Ga2GeS (space group I-42d), at 300 K
functional: r2SCAN
median mean free path (MFP) of heat-conducting phonons: 110 nm
median velocity of the phonons responsible for heat conduction: 2.5 km s⁻¹
median heat-carrier lifetime: 41 ps

AuCsPS₂Se (space group C2/m), at 300 kelvin
functional: r2SCAN+rVV10
median mean free path (MFP) of heat-conducting phonons: 20 nm
median velocity of the phonons responsible for heat conduction: 1.5 km s⁻¹
median heat-carrier lifetime: 11 ps